DFT results

| compound | space group | functional | remark | result |
|---|---|---|---|---|
| TiAsSe4 | P2/m | PBEsol+DMFT | - | Sommerfeld constant 6.564 mJ/(mol K²) |
| monoclinic Ho<sub>2</sub>Sc<sub>2</sub>BCl<sub>5</sub> | C2/m, #12 | r²SCAN | - | E above hull 6 meV/atom; electronic density of states at the Fermi level N(E<sub>F</sub>) 0.36 per eV per atom; bare electronic specific heat coefficient γ 8.4 mJ/(mol K²); mass per unit volume 4.44 g/cm³ |
| cubic CaAu<sub>6</sub>In | Pm-3, #200 | r²SCAN | - | E above hull 93 meV/atom; cohesive energy E<sub>c</sub> 3.44 eV/atom; electronic density of states at the Fermi level N(E<sub>F</sub>) 0.28 per eV per atom; bare electronic specific heat coefficient γ 5.20 mJ/(mol K²); mass per unit volume 14.19 g/cm³; SOC-corrected formation energy -0.303 eV/atom |
| monoclinic SrY(BO<sub>3</sub>)<sub>2</sub> | C2/c, #15 | r²SCAN | - | E above hull 113 meV/atom; cohesive energy E<sub>c</sub> 6.47 eV/atom; electronic density of states at the Fermi level N(E<sub>F</sub>) 0.24 per eV per atom; bare electronic specific heat coefficient γ 5.6 mJ/(mol K²); mass per unit volume 3.86 g/cm³ |
| Sc2CoPtC | P4/mmm | r²SCAN | - | E above hull 51 meV/atom; cohesive energy E<sub>c</sub> 5.95 eV/atom; electronic density of states at the Fermi level N(E<sub>F</sub>) 0.43 per eV per atom; bare electronic specific heat coefficient γ 5.05 mJ/(mol K²); mass per unit volume 7.97 g/cm³; SOC-corrected formation energy -0.718 eV/atom |
| tetragonal ZnMn<sub>4</sub>N<sub>5</sub> | I4/m, #87 | PBEsol, harmonic, at constant volume | - | vibrational heat capacity at 298 K from PBEsol harmonic phonon calculations 205 J/(mol K) |
| HgTi3N2 | P63/mmc | r²SCAN, quasi-harmonic to first order, at constant pressure, with the electrons' part, if any | - | constant-pressure heat capacity C<sub>p</sub> at 300 K computed with the r2SCAN functional 123.0 J/(mol K) |
| HoFe2Ge2 | I4/mmm | r²SCAN | - | E above hull 0.0 meV/atom; electronic density of states at the Fermi level N(E<sub>F</sub>) 0.31 per eV per atom; bare electronic specific heat coefficient γ 3.70 mJ/(mol K²); mass per unit volume 8.49 g/cm³; μ<sub>net</sub> without 4f moments 5.27 μB per formula unit |
| amorphous Se<sub>62</sub>Sb<sub>20</sub>Ge<sub>18</sub> | - | r²SCAN+rVV10 | a learned potential made the glass | vibrational entropy at 300 K 5.09 k_B per atom; zero-point vibrational energy (ZPVE) 25.3 meV/atom |
| Sr2PtScO6 | Fm-3m | r²SCAN | - | E above hull 9 meV/atom; cohesive energy E<sub>c</sub> 5.54 eV/atom; electronic density of states at the Fermi level N(E<sub>F</sub>) 0.38 per eV per atom; bare electronic specific heat coefficient γ 9.0 mJ/(mol K²); mass per unit volume 6.63 g/cm³; SOC-corrected formation energy -2.531 eV/atom |
| Mg2In3Sn4 | C2/m | r²SCAN | - | E above hull 108 meV/atom; cohesive energy E<sub>c</sub> 2.61 eV/atom; electronic density of states at the Fermi level N(E<sub>F</sub>) 0.34 per eV per atom; bare electronic specific heat coefficient γ 7.11 mJ/(mol K²); mass per unit volume 6.00 g/cm³; SOC-corrected formation energy 0.021 eV/atom |
| V8SeS3 | I4mm | PBEsol+DMFT | - | Sommerfeld constant 27.41 mJ/(mol K²) |